* C<sub>8</sub>H<sub>24</sub>La<sub>2</sub>O<sub>20</sub>P<sub>4</sub> (space group #2): r2SCAN+rVV10 energy above hull 81 meV/atom, cohesive energy 4.75 eV/atom, density 2.50 g/cm³
* NaHgScBr<sub>6</sub> (space group #163): r2SCAN+rVV10 energy above hull 34 meV/atom, cohesive energy 3.08 eV/atom, density 4.67 g/cm³, formation energy with spin-orbit coupling -1.410 eV/atom
* Cs<sub>2</sub>Cu<sub>2</sub>Si<sub>8</sub>O<sub>19</sub> (space group #11): r2SCAN+U energy above hull 0.0 meV/atom, density 3.08 g/cm³
* trirutile Ta<sub>2</sub>VO<sub>6</sub>: r2SCAN+U energy above hull 0.0 meV/atom, density 8.09 g/cm³, formation energy with spin-orbit coupling -3.029 eV/atom
* KNa2PuCl6 (space group R3): r2SCAN+U energy above hull 31 meV/atom, density 3.11 g/cm³
* SrGa<sub>2</sub>P<sub>2</sub> (space group #10): DFT (r2SCAN) energy above hull 0.0 meV/atom, cohesive energy 3.65 eV/atom, density 4.29 g/cm³
* Eu2BiInO7 (space group Imma): DFT (r2SCAN) energy above hull 0.0 meV/atom, cohesive energy 4.85 eV/atom, density 8.04 g/cm³, formation energy with spin-orbit coupling -2.190 eV/atom
* RbCrBr<sub>3</sub> (space group #2): r2SCAN+U+rVV10 energy above hull 0.0 meV/atom, density 4.13 g/cm³